DFT results

compound	space group	functional	mean electron mass [electron masses]
IBrCl2	P-1	r2SCAN+rVV10	0.67
TiNaK2F6	Immm	r2SCAN+U	23.00
CClN	Pmmn	LDA	1.02
B-Ta2O5	C2/c	r2SCAN	2.70
Li2KPS4	I-42m	HSE06	0.60
MoGaO4	I41md	r2SCAN+U	3.60
HgPbS2	P-4m2	WC	0.27
MnAgHF6	P1	r2SCAN+U	1.00